1. AlGa₂InP₄ (space group No. 115): DFT-r2SCAN crystal density 3.894 g/cc, mean nearest-neighbour distance 2.392 Å, a-axis length 3.932 Å, c lattice constant 11.17 Å, average distance from the P site to its 4 nearest neighbors 2.413 Å
2. ZnAu₃ (space group No. 166): DFT-PBEsol enthalpy of formation -0.09 eV atom⁻¹
3. W₃Pt–a-Al₂O₃ interface: DFT-r2SCAN (remark: a learned potential made the glass) vacuum WF of the gate electrode with the dielectric removed 4.54 eV, unrelaxed work of separation 2.28 J/m2
4. CoNiAl2 (space group P4/mmm): DFT-r2SCAN average volume of cobalt atoms by Bader partitioning 18.1 Å³, average volume of nickel atoms by Bader partitioning 17.6 Å³, average volume of aluminum atoms by Bader partitioning 5.5 Å³